Compound  Symmetry  Method  Remark  Result
monoclinic Ru2MoV8  C2/m, no. 12  r2SCAN meta-GGA  -  E above hull 0.0 meV atom⁻¹; atomization energy per atom 5.34 eV atom⁻¹; DOS(E_F) 0.59 per eV per atom; bare Sommerfeld coefficient 15.3 mJ/(mol K²); calculated density 7.96 g/cm³
cubic Al5ZnS8  F-43m, no. 216  r2SCAN meta-GGA  -  E above hull 65 meV atom⁻¹; atomization energy per atom 4.20 eV atom⁻¹; DOS(E_F) 0.17 per eV per atom; bare Sommerfeld coefficient 5.5 mJ/(mol K²); calculated density 3.01 g/cm³
La2CePuN4  P2/m  r2SCAN meta-GGA  -  E above hull 13 meV atom⁻¹; atomization energy per atom 5.85 eV atom⁻¹; DOS(E_F) 0.50 per eV per atom; bare Sommerfeld coefficient 9.52 mJ/(mol K²); calculated density 8.83 g/cm³; DFT+SOC formation energy -1.590 eV atom⁻¹
amorphous In40Ga33Zn27 oxide  -  r2SCAN+rVV10  a learned potential made the glass  S_vib(300 K) 2.62 k_B per atom; zero-point energy 63.0 meV atom⁻¹